DFT results

NbNi2Al (Fm-3m) / LDA / density of states within about 0.2 eV of the Fermi level 0.608 states/eV per atom / mean Fermi velocity 3.269 10⁵ m/s
In3 Ni2(0001) (P-3m1, No. 164), 5.3 Å film / PBEsol / density of states within about 0.2 eV of the Fermi level 0.671 states/eV per atom